compound & space group & method & result \\
\hline
B2 VRu & Pm-3m & PBE & conventional cell volume 27.12 Å³; number of atoms in the cell 2 \\
RaSi & Cmcm, no. 63 & r2SCAN & conventional cell volume 272.0 Å³; number of formula units Z 4 \\
dititanium carbide & R-3m, no. 166 & r2SCAN & conventional cell volume (hexagonal axes) 119.0 Å³; number of formula units Z 3; volume per atom 13.22 Å³ \\
NaGaI2 & Cmcm & r2SCAN+rVV10 & conventional cell volume (Z = 4) 520.0 Å³ \\
ScTaRuIn & P4mm & AM05 & conventional cell volume 72.71 Å³; number of formula units Z 1; volume per atom 18.18 Å³ \\
AlGeS3 & P-31m, no. 162 & r2SCAN+D3(BJ) & conventional cell volume 200.4 Å³; number of atoms in the cell 10 \\
M-YTaO4 & C2/c & r2SCAN & conventional cell volume (Z = 4) 294.2 Å³ \\
Ni3VTi4 & P4/mmm, no. 123 & r2SCAN & conventional cell volume (8 atoms) 111.3 Å³; volume per atom 13.91 Å³ \\
Zn6S5O & Pm, no. 6 & HSE06 & conventional cell volume (12 atoms) 221.6 Å³; volume per atom 18.47 Å³ \\
Pd7Zn & Fm-3m & revTPSS & conventional cell volume 459.2 Å³; number of formula units Z 4 \\
TeO2Cl2 & Cmce, no. 64 & r2SCAN+D4 & conventional cell volume 391.2 Å³; number of atoms in the cell 20 \\
Ti3AlGe & Pm-3m & PET-MAD-S 1.6 (machine-learned potential) & conventional cell volume 101.2 Å³; number of atoms in the cell 5 \\